DFT results

formula  symmetry  system  functional  remark  result
tetragonal scheelite BiVO4  I41/a  +1% biaxial strain in the (001) plane  DFT-HSE06  -  calculated Eg (direct) 3.389 eV
bismoclite (bismuth oxychloride)  -  -  r2SCAN+D3  the highest of several in any direction  long-wavelength LO phonon frequency ωLO 542 cm-1
calcite-type FeBO3  R-3c  -  vdW-DF-cx  -  E_f -1.87 eV atom⁻¹
UOCl₂  Pbam  -  r2SCAN+U  -  electron effective mass along c 15 m₀
Hf₅VFe₄  P4/mmm  -  DFT-r2SCAN  -  orbital-resolved DOS at EF for Hf 5d (eV⁻¹ per Hf atom) 0.20; orbital-resolved DOS at EF for V 3d (eV⁻¹ per V atom) 0.18; orbital-resolved DOS at EF for Fe 3d (eV⁻¹ per Fe atom) 0.34
Ca₄AsTe₂Cl  P2/m  -  r2SCAN+rVV10  -  dNN(Ca–As) 2.90 Å; dNN(Ca–Cl) 3.03 Å; dNN(Ca–Te) 3.07 Å
neodymium orthoferrite (NdFeO₃)  Pnma  300 K  r2SCAN+U  -  upper cut-off frequency enclosing 50% of the integrated spectral thermal conductivity κ(ω) for 100 nm grains 74 cm-1; upper cut-off frequency enclosing 90% of the integrated spectral thermal conductivity κ(ω) for 100 nm grains 288 cm-1
V₂Mo₃  R3̄m  -  PET-OMat-S (machine-learned potential)  -  Voigt–Reuss–Hill shear modulus 74.52 GPa; Young's modulus E in the Hill approximation 201.4 GPa; elastic stiffness c11 320.5 GPa; elastic stiffness c12 171.0 GPa; elastic stiffness c13 188.8 GPa; elastic stiffness c33 296.4 GPa
Y3Pd2Mg4  C2/m  -  PET-OMAD-S (machine-learned potential)  -  lowest optical phonon frequency at Γ (imaginary shown as negative) 64.44 cm-1
MgSe₁₋ₓSₓ (x = 0.111)  F4̄3m  substitutionally disordered alloy  r2SCAN+rVV10  -  E_f -1.47 eV atom⁻¹
niobium tin carbide (Nb₂SnC)  C2/m  -  DFT-r2SCAN  -  number of electrons in occupied 4d states per Nb atom 4.1; DOS-weighted average of E − EF over occupied Nb 4d states -3.16 eV; number of electrons in occupied 5s states per Sn atom 1.4; DOS-weighted average of E − EF over occupied Sn 5s states -7.75 eV; number of electrons in occupied 5p states per Sn atom 2.6; DOS-weighted average of E − EF over occupied Sn 5p states -3.60 eV
CaYSi₄  Immm  -  DFT-r2SCAN  -  colour parameter L* 83; color coordinate a* 2; CIE 1976 b* coordinate 10; chroma (C*ab) 10
Ta₂Cu  I4/mmm  cell parameters taken from Ta₂Pt  DFT-HSE06  -  lowest optical phonon frequency at Γ (imaginary shown as negative) 89.73 cm-1
Ti₃Cu₂In₃  P6̄2m  +0.8% biaxial strain parallel to (0001)  DFT-HSE06  doubtful  V/N 17.5 Å³/atom
Ca₂RhAu  P4/mmm  -  DFT-r2SCAN  -  absorption cross section per unit volume of a small sphere in water from 400 to 700 nm 33 μm²/μm³; absorption cross section per unit volume of a small sphere in water from 700 to 1350 nm 4.1 μm²/μm³
SbI₃Br₂Cl₆  P1̄  pressurized to 4.5 GPa  DD-RSH-CAM  -  calculated Eg 2.33 eV
ordered Mg₀.₅Zn₁.₅Cu  P6₃/mmc  -  DFT-r2SCAN  -  unscreened plasma frequency 7.78 eV; RMS Fermi velocity 12.1 ×10⁵ m/s; interconnect figure of merit ρλ 10.3 ×10⁻¹⁶ Ω m²; minimum plasma frequency 6.77 eV; highest plasma frequency ωp in any direction 8.23 eV; electrical resistivity times electron mean free path (ρ·λ) for transport along the best axis 9.45 ×10⁻¹⁶ Ω m²
KAg₃Mg₄F₁₂  Im3̄  -  DFT-HSE06  -  calculated Eg 4.59 eV
ilmenite-type NaMgCl₃  -  -  DFT-r2SCAN  -  E_f -2.13 eV atom⁻¹
V₂Mo₂O₁₁  R3̄m  -  DFT-HSE06  -  ε_inf 6.25; index of refraction (n) 2.50; birefringence magnitude 0.326; normal-incidence reflectance below the band gap 0.184; electronic polarizability αe 31.2 Å³ per formula unit
melt-quenched amorphous Ta₀.₄₈Hf₀.₂₆Al₀.₁₅Nb₀.₁₁O₂.₂₂  -  -  r2SCAN+rVV10  a learned potential made the glass  high-frequency dielectric constant 4.00; static dielectric constant (electronic + ionic) 17.5
Al₂MoO₆  P4₂/mnm  (001) surface, 4.3 Å slab  DFT-PBEsol  -  specific surface energy 1.89 J m⁻²
K3Ac3PaS8  R-3m  -  r2SCAN+rVV10  -  ⟨q_Bader⟩(K) 0.82 e; ⟨q_Bader⟩(Ac) 2.07 e; ⟨q_Bader⟩(Pa) 2.24 e; ⟨q_Bader⟩(S) -1.36 e
BiSb₃Se₆  P2₁/m  -  G0W0 from r2SCAN (with r2SCAN's spin-orbit coupling added)  -  minimum vertical band gap from one-shot GW with spin-orbit coupling 1.23 eV; calculated energy difference between the lowest direct and fundamental quasiparticle gaps (G₀W₀ including spin–orbit coupling) 0.03 eV